Computed values

With r²SCAN+rVV10, we obtain for Zn4OS3 (space group P-43m) a unit cell volume of 137.6 Å³ and a number of formula units Z of 1.
Calculations on ScMnGa (space group P4/nmm) with r2SCAN yield a unit cell volume (Z = 2) of 107.9 Å³ and a volume per atom of 17.98 Å³.
Calculations on Pd3Ni5Ge2Si2 (space group P3m1) with PBEsol yield a unit cell volume of 149.3 Å³ and a number of atoms in the cell of 12.
Calculations on BAlPSb (space group I2_12_12_1) with PBEsol yield a unit cell volume (32 atoms) of 603.8 Å³.
With GAM, we obtain for Cu2In2Sn (space group P-3m1) (remark: doubtful: it relaxed to a cell whose proportions differ from the given one's by over 8%) a unit cell volume of 107.9 Å³ and a number of formula units Z of 1.
Calculations on Ag2HgI4 (space group I-4) with r²SCAN+rVV10 yield a unit cell volume of 508.5 Å³ and a number of atoms in the cell of 14.
Calculations on ZrTi3MoN5 (space group R3m) with PBEsol yield a unit cell volume (hexagonal axes) of 296.8 Å³ and a number of atoms in the cell of 30.
With r2SCAN, we obtain for TbPd6Au (space group Fm-3m) a unit cell volume (Z = 4) of 521.6 Å³.